Calculated properties

1. orthorhombic magnesium germanium nitride: r2SCAN n (E ∥ a) 2.171, refractive index nb (E ∥ b) 2.126, refractive index for light polarized along the c axis 2.166
2. ZnGeAsP [I212121, No. 24]: r2SCAN n (E ∥ a) 3.421, refractive index nb (E ∥ b) 3.415, refractive index for light polarized along the c axis 3.468
3. BaSrZn2O2Te2 [P3m1, No. 156]: r2SCAN ordinary refractive index 2.438, refractive index for light polarized along the c axis 2.130
4. InGaSiF6 [P3m1, No. 156]: r2SCAN ordinary refractive index 1.705, refractive index for light polarized along the c axis 1.660